Simulation summary

Q: What does HSE06 give for C9SiSn2 [P3m1, trigonal]?
A: The unit cell volume (12 atoms) is 117.2 Å³.

Task: estimate the PET-MAD-S 1.6 (machine-learned potential) result for AlGa3NSb3 [Pm, monoclinic].
Answer: cell volume V 186.3 Å³ and number of formula units Z 1